First-principles data

Q: What does HSE06 give for the (Va_Ge + Va_O) complex in rutile germanium oxide (remark: v_Ge–v_O(-4) may not be converged; v_Ge–v_O can rearrange into a lower defect; at or just beyond a band edge in HSE06)?
A: The trap level Et − Ev (2−/4−) is 3.97 eV and the trap depth Ec − Et (2−/4−) is -0.23 eV.

Task: estimate the r2SCAN result for the (La_Zr + Y_Zr) complex in m-zirconium oxide (remark: the host may rearrange around La_Zr–Y_Zr(+1)).
Answer: trap level Et − Ev (1+/0) -0.21 eV

Q: What does r2SCAN with HSE06 band edges give for a Va_S center in AgAlSeS [Cc]?
A: The trap level Et − Ev (2+/0) is 0.79 eV, the trap depth Ec − Et (2+/0) is 1.89 eV, the trap level Et − Ev (0/1−) is 2.32 eV and the trap depth Ec − Et (0/1−) is 0.36 eV.

Task: estimate the HSE06 result for an Al_Zn center in Mg2HgZnS4 [I-42m] (remark: further charges may be stable).
Answer: trap level Et − Ev (1+/0) 2.75 eV and trap depth Ec − Et (1+/0) 0.04 eV

Task: estimate the r2SCAN with HSE06 band edges result for a Va_Cd center in K2CdO2 [Pbcn].
Answer: trap level Et − Ev (1+/0) 0.86 eV, trap depth Ec − Et (1+/0) 1.87 eV, trap level Et − Ev (1−/2−) 1.85 eV and trap depth Ec − Et (1−/2−) 0.88 eV

Task: estimate the r2SCAN with HSE06 band edges result for Al on Si's site in Y3CuSiS7 [P63] (remark: further charges may be stable).
Answer: trap level Et − Ev (0/1−) 0.40 eV and trap depth Ec − Et (0/1−) 2.35 eV

Q: What does DD-RSH-CAM give for an O_I center in platinum triiodide [C2/c] (Wyck. 8f, x/a = 0.14, y/b = 0.1, z/c = 0.12)?
A: The trap level Et − Ev (0/1−) is 0.77 eV and the trap depth Ec − Et (0/1−) is 0.20 eV.

Task: estimate the r2SCAN with HSE06 band edges result for a B_N center in α-silicon nitride (Wyck. 2a, frac. coords. 0 0 0.29).
Answer: trap level Et − Ev (1−/2−) 5.02 eV and trap depth Ec − Et (1−/2−) 1.11 eV

Q: What does HSE06 give for Al vacancy in CaAl2SiO6 [Cc] (site 4a at 0.01 0.41 0.52)?
A: The trap level Et − Ev (2−/3−) is 2.72 eV and the trap depth Ec − Et (2−/3−) is 3.93 eV.

Q: What does HSE06 give for a Mg_Sc center in B-type scandium(III) oxide [C2/m] (4i site at (0.47, 0, 0.18))?
A: The trap level Et − Ev (1+/1−) is 0.75 eV and the trap depth Ec − Et (1+/1−) is 4.48 eV.

Task: estimate the HSE06 result for the (N_S + Nb_Mo) complex in 2H-molybdenum(IV) sulfide.
Answer: trap level Et − Ev (0/1−) 0.27 eV, trap depth Ec − Et (0/1−) 1.16 eV, trap level Et − Ev (1−/2−) 0.82 eV and trap depth Ec − Et (1−/2−) 0.62 eV

Task: estimate the DD-RSH-CAM result for a H_i center in delta′-strontium metasilicate.
Answer: trap level Et − Ev (1+/1−) 6.05 eV and trap depth Ec − Et (1+/1−) 2.71 eV

Q: What does HSE06 give for a C_N center in CdGaON [Pca21]?
A: The trap level Et − Ev (1+/0) is 0.44 eV, the trap depth Ec − Et (1+/0) is 1.21 eV, the trap level Et − Ev (0/1−) is 1.20 eV and the trap depth Ec − Et (0/1−) is 0.45 eV.

Task: estimate the HSE06 result for Hf on In's site next to Mo on In's site in bixbyite In2O3 [Ia-3].
Answer: trap level Et − Ev (3+/2+) 1.98 eV and trap depth Ec − Et (3+/2+) 0.62 eV

Task: estimate the HSE06 result for a H_i center in Cu2HgGeTe2Se2 [C2].
Answer: trap level Et − Ev (1+/0) 0.42 eV and trap depth Ec − Et (1+/0) 0.00 eV

Q: What does r2SCAN+rVV10 with HSE06 band edges give for an Ag_Ca center in CaLaAgTe3 [P21/m] (remark: further charges may be stable)?
A: The trap level Et − Ev (0/1−) is 0.10 eV and the trap depth Ec − Et (0/1−) is 1.15 eV.

Task: estimate the DD-RSH-CAM result for F on O's site in AsO2 [Pnma] (site 4c at 0.41 0.25 0.44).
Answer: trap level Et − Ev (1+/1−) 3.92 eV and trap depth Ec − Et (1+/1−) 3.29 eV

Task: estimate the r2SCAN with HSE06 band edges result for a Va_S center in RbCu2VS4 [Ama2] (on the 4b lattice site at 0.25, 0.3, 0.51) (remark: further charges may be stable).
Answer: trap level Et − Ev (1+/0) 1.17 eV and trap depth Ec − Et (1+/0) 0.97 eV

Q: What does HSE06 give for Al on Si's site next to interstitial H in alpha-quartz SiO2 [P3221]?
A: The trap level Et − Ev (1+/0) is 0.18 eV and the trap depth Ec − Et (1+/0) is 7.60 eV.

Q: What does HSE06 give for a Va_W center in W7MoSe16 [P-6m2] (Wyck. 1a, frac. coords. 0 0 0)?
A: The trap level Et − Ev (1+/0) is 0.01 eV, the trap depth Ec − Et (1+/0) is 1.47 eV, the trap level Et − Ev (0/1−) is 0.52 eV, the trap depth Ec − Et (0/1−) is 0.96 eV, the trap level Et − Ev (1−/2−) is 1.11 eV and the trap depth Ec − Et (1−/2−) is 0.38 eV.

Q: What does r2SCAN with HSE06 band edges give for a La_Sr center in SrBiO2Br [Cmcm] (remark: further charges may be stable)?
A: The trap level Et − Ev (1+/0) is 3.55 eV and the trap depth Ec − Et (1+/0) is 0.70 eV.

Task: estimate the HSE06 result for a Mg_La center in LaAg3P2S8 [C2/c].
Answer: trap level Et − Ev (0/1−) 0.50 eV and trap depth Ec − Et (0/1−) 2.54 eV

Q: What does r2SCAN with HSE06 band edges give for a Va_O center in dithorium oxide phosphate [Cmce] (Wyck. 4a, frac. coords. 0 0 0)?
A: The trap level Et − Ev (2+/1+) is 3.54 eV, the trap depth Ec − Et (2+/1+) is 3.41 eV, the trap level Et − Ev (1+/0) is 5.39 eV, the trap depth Ec − Et (1+/0) is 1.56 eV, the trap level Et − Ev (0/1−) is 6.27 eV and the trap depth Ec − Et (0/1−) is 0.68 eV.

Q: What does HSE06 give for a S_Si center in Ag10Si3S11 [P-1] (2i site at (0.3, 0.51, 0.3))?
A: The trap level Et − Ev (0/1−) is 0.73 eV and the trap depth Ec − Et (0/1−) is 1.28 eV.